With r2SCAN with HSE06 band edges, we obtain for a native Sc interstitial (Sc_i) in Ba3Sc4O9 (R-3m) (remark: further charges may be stable) a transition level ε(+3/+2) measured from the VBM of 3.91 eV, a transition level ε(+3/+2) measured down from the CBM of 1.04 eV, a transition level ε(+2/-1) measured from the VBM of 4.43 eV and a transition level ε(+2/-1) measured down from the CBM of 0.52 eV.
With r2SCAN, we obtain for Ca2Pd6Bi (C2/m) an average volume of calcium atoms by Bader partitioning of 13.8 Å³, an average volume of palladium atoms by Bader partitioning of 20.9 Å³ and an average volume of bismuth atoms by Bader partitioning of 23.9 Å³.
Calculations on a Mn atom occupying an In lattice site (Mn_In) in AgCd2InS4 (I-42m) (in the growth that favours it most) with r2SCAN+rVV10 with HSE06 band edges yield a charge-state -1 formation energy (E_F at the VB maximum) of 1.41 eV.
With MACE-MPA-0 (machine-learned potential), we obtain for TiNbC2 (Pmm2) (on the lattice of WNbC2) (remark: without LO-TO splitting) a highest-frequency Γ mode without LO–TO splitting of 559 cm^-1.